First-principles data

1. orthorhombic Sn<sub>4</sub>As<sub>3</sub>S in Amm2: r2SCAN DOS(E<sub>F</sub>) (with SOC) 0.37 per eV per atom
2. monoclinic intermetallic SrIn<sub>2</sub>Sn in P2<sub>1</sub>/m: r2SCAN DOS(E<sub>F</sub>) (with SOC) 0.29 per eV per atom
3. tetragonal intermetallic ScTaFe<sub>2</sub> in P4/mmm: r2SCAN DOS(E<sub>F</sub>) (with SOC) 0.31 per eV per atom, E<sub>coh</sub> with spin-orbit coupling 5.17 eV per atom
4. orthorhombic gold phosphide (Au<sub>3</sub>P) in Pmmn: r2SCAN DOS(E<sub>F</sub>) (with SOC) 0.28 per eV per atom
5. monoclinic palladium hafnium telluride (Pd<sub>2</sub>HfTe<sub>3</sub>) in P2<sub>1</sub>/m: r2SCAN+rVV10 DOS(E<sub>F</sub>) (with SOC) 0.62 per eV per atom
6. cubic thallium silver manganese selenide (TlAg<sub>3</sub>MnSe<sub>4</sub>) in P-43m: r2SCAN+rVV10 DOS(E<sub>F</sub>) (with SOC) 0.42 per eV per atom
7. monoclinic vanadium antimonide (V<sub>3</sub>Sb<sub>2</sub>) in C2/m: r2SCAN DOS(E<sub>F</sub>) (with SOC) 0.47 per eV per atom
8. tetragonal strontium palladium platinum germanide (Sr<sub>2</sub>Pd<sub>3</sub>PtGe<sub>4</sub>) in P-4m2: r2SCAN DOS(E<sub>F</sub>) (with SOC) 0.44 per eV per atom
9. tetragonal barium palladium gold germanide (Ba<sub>2</sub>PdAu<sub>3</sub>Ge<sub>4</sub>) in P-4m2: r2SCAN DOS(E<sub>F</sub>) (with SOC) 0.50 per eV per atom
10. tetragonal intermetallic HfCu<sub>2</sub>Ga<sub>2</sub> in P4/nmm: r2SCAN DOS(E<sub>F</sub>) (with SOC) 0.36 per eV per atom
11. Tl2Ni2O5 in P4/mmm: r2SCAN+U DOS(E<sub>F</sub>) (with SOC) 0.28 per eV per atom
12. hexagonal intermetallic Zr<sub>6</sub>InSn in P-6m2: r2SCAN DOS(E<sub>F</sub>) (with SOC) 0.55 per eV per atom
13. Cr2PdAu8 in Immm: r2SCAN DOS(E<sub>F</sub>) (with SOC) 0.32 per eV per atom
14. rhombohedral Rb<sub>2</sub>PaTe<sub>3</sub>O<sub>12</sub> in R-3m: r2SCAN DOS(E<sub>F</sub>) (with SOC) 0.08 per eV per atom
15. tetragonal intermetallic Zr<sub>4</sub>InSn in P4/mcc: r2SCAN DOS(E<sub>F</sub>) (with SOC) 0.72 per eV per atom
16. Ba2AgAu3In4 in P-4m2: r2SCAN DOS(E<sub>F</sub>) (with SOC) 0.57 per eV per atom
17. tetragonal intermetallic Zr<sub>2</sub>IrGa<sub>2</sub> in P4/mbm: r2SCAN DOS(E<sub>F</sub>) (with SOC) 0.55 per eV per atom
18. tetragonal intermetallic MnNiIr<sub>6</sub> in P4/mmm: r2SCAN DOS(E<sub>F</sub>) (with SOC) 0.85 per eV per atom, E<sub>coh</sub> with spin-orbit coupling 5.86 eV per atom
19. monoclinic intermetallic Y<sub>3</sub>Ag<sub>2</sub>Sn<sub>4</sub> in C2/m: r2SCAN DOS(E<sub>F</sub>) (with SOC) 0.27 per eV per atom
20. tetragonal gold indium antimonide (Au<sub>5</sub>InSb) in P4/mmm: r2SCAN DOS(E<sub>F</sub>) (with SOC) 0.32 per eV per atom
21. tetragonal intermetallic Mg<sub>4</sub>Ir<sub>2</sub>Au in I4/mmm: r2SCAN DOS(E<sub>F</sub>) (with SOC) 0.31 per eV per atom
22. Ge2 Ni1 Sn1 Sr1 in No. 107: r2SCAN DOS(E<sub>F</sub>) (with SOC) 0.37 per eV per atom
23. monoclinic La<sub>2</sub>C<sub>2</sub>Bi in C2/c: r2SCAN DOS(E<sub>F</sub>) (with SOC) 0.51 per eV per atom
24. monoclinic intermetallic Pd<sub>6</sub>Pt<sub>2</sub>Cu in C2/m: r2SCAN DOS(E<sub>F</sub>) (with SOC) 1.21 per eV per atom